DFT results

formula; space group; system; functional; remark; result
GeW2O6; P42/mnm; -; r2SCAN+U; -; magnetic moment 0.00 μB/atom
MgNiIr2; C2/m; -; DFT (r2SCAN); -; "Ni-projected spin moment magnitude from a calculation with spin-orbit coupling 0.71 μ_B; Ir-projected spin moment magnitude from a calculation with spin-orbit coupling 0.20 μ_B; net spin moment μ_S from a spin-orbit calculation 1.05 μB per formula unit"
TaTcIrAl; P42/mmc; -; optB88-vdW; doubtful: it includes the strain energy of another functional's geometry; energy difference ΔE with respect to the F-43m ordered configuration 55.80 meV/atom
monoclinic bismuth oxide (11-1) grown on gallium selenide (0001) [P63/mmc]; -; -; r2SCAN+rVV10; -; "work of separation per unit area 0.280 J m-2; minimum interfacial distance 3.36 Å; interface dipole -0.0769 eV"
Zr2Ti2GeSi; P4mm; ε_biax = +2% in the (001) plane; rVV10; -; "N(E) within ~0.2 eV of E_F 0.926 states/eV per atom; strain energy per atom 10.71 meV/atom; average in-plane stress (tensile positive) 4.606 GPa"
La3Al2Sn2; Immm; -; DFT (r2SCAN); -; "5s-projected electron count per Sn site in the occupied bands 1.3; centroid of the occupied Sn 5s PDOS (E_F = 0) -7.60 eV; 5p-projected electron count per Sn site in the occupied bands 2.9; centroid of the occupied Sn 5p PDOS (E_F = 0) -2.18 eV"
Ti2NbN3; Immm; -; DFT (r2SCAN); -; Fermi-level density of states 0.42 per eV per atom
fluorite-type AuIn2; -; under uniaxial strain of +1.5% in the [111] direction; SCAN+rVV10; -; "N(E) within ~0.2 eV of E_F 0.284 states/eV per atom; Fermi velocity averaged over the Fermi surface 12.62 10⁵ m/s; strain energy per atom -2.207 meV/atom; longitudinal stress in uniaxial tension (+) or compression (−) -0.201 GPa"